We ran r2SCAN on the (11-20) face of IrCa3O6 (R-3) (remark: perhaps lowered by a distortion) and found that its surface energy is 1.42 J/m².
We ran r2SCAN on the (111) surface of TaNiPt2 (I4/mmm) (no spin) and found that its surface energy is 2.55 J/m².
When Fe2Co4AlSi (R-3m) is calculated with PBEsol, the resistivity at 300 K (a) is 5.9 μΩ cm and the resistivity at 300 K (c) is 6.5 μΩ cm.
When Mn4Be3Ge3O12Se (P-43n) is calculated with HSE06, the calculated band gap is 3.89 eV.
When FeY2O5 (Pnma) is calculated with r²SCAN+U (remark: may be too low, without LO-TO splitting), the highest phonon frequency is 727 cm-1.
We ran r2SCAN on ZnCd4S5 (R3m) (remark: signs depend on the cell's orientation) and found that its second-harmonic coefficient (d33) is 20.2 pm/V, its second-harmonic coefficient (d22) is -11.6 pm/V and its second-harmonic coefficient (d31) is -7.79 pm/V.
When triclinic In4Sn3O12 (01-1) with a tetragonal TaP (101) overlayer is calculated with r²SCAN+rVV10 (remark: this method failed a lab check: work of separation), the work of separation is 2.95 J/m².
When AgDyEuS3 (C2/m) is calculated with r2SCAN, the net moment without the 4f moments of Dy is 0.00 μB per formula unit.